Simulation summary

| Crystal | Symmetry | Theory | Modulus of rigidity [GPa] | Young modulus [GPa] | Poisson ratio (ν) | Density ρ [g/cm^3] | Bulk modulus of elasticity [GPa] | Ranganathan–Ostoja-Starzewski anisotropy index |
|---|---|---|---|---|---|---|---|---|
| ScZrCu | Fmmm | r2SCAN | 39.3 | 103 | 0.32 | 5.78 | 93.1 | 0.32 |